First-principles data

Within PET-OMat-S (machine-learned potential), layered RhLiO2 is found to have a volume of 10 Å³/atom. Within DFT (r2SCAN), CoBaLiH6 in No. 8 is found to have a density of 3.25 g/cm³ and a cohesive energy of 2.92 eV/atom. Zn2CaP2 in No. 164 was studied in HSE06@PBE, where its computed band gap equals 1.6 eV. Within r2SCAN+rVV10, η-Cu2In in P63/mmc is found to have a density of 9.14 g/cm³, an energy above competing phases of 105 meV/atom, a cohesive energy of 3.58 eV/atom and a states at Fermi level of 0.18 per eV per atom. RbO3Br in No. 160 (under biaxial strain of +1% in the (0001) plane, other dimensions fixed) was studied in HSE06@PBE, where its computed band gap equals 5.3 eV. Within DFT (PBE), InMgTm in No. 189 is found to have a shear modulus of 40 GPa and a Young's modulus of 97 GPa. Within strained cells' stresses (r2SCAN+rVV10), ICl in No. 14 is found to have a longitudinal modulus, as AMSET was given it of 19 GPa. Within rev-vdW-DF2, IrTlO3 in No. 148 is found to have a net moment of 0.0 μB/atom. LuTiGe in I4/mmm was studied in DFT (r2SCAN), where its largest atomic moment equals 0.97 μB, its magnetisation equals 0.33 T, its size of the spin polarisation at Fermi level equals 52 % and its lead of parallel spins over the best other order equals 50 meV per magnetic atom. Within DFT (r2SCAN), Bi7Cs3Se12 in No. 8 (uniaxial [100] strain of +2%) is found to have a hole mass (harmonic mean over directions) of 0.314 m_e. Within r2SCAN+rVV10, GdOHS in No. 11 is found to have a density of 5.40 g/cm³, an energy above competing phases of -18 meV/atom and a cohesive energy of 5.39 eV/atom. face-centered cubic La was studied in DFT (PBEsol), where its bulk modulus equals 26 GPa. Measurements on it find a bulk modulus of 23.1 GPa (fcc). Within hybrid DFT (HSE06), ScCN2F in No. 127 is found to have a computed band gap of 4.6 eV. Within rev-vdW-DF2, Pb3MgO4 in No. 107 (+1.5% biaxial strain parallel to (001)) (remark: doubtful) is found to have a hole mass (harmonic mean over directions) of 3.200 m_e. TlCdIr4Ba4 in No. 47 was studied in DFT (r2SCAN), where its energy of formation equals -0.2 eV/atom. Within DFT (PBE), MnTaSi in No. 62 is found to have a net moment of 0.6 μB/atom.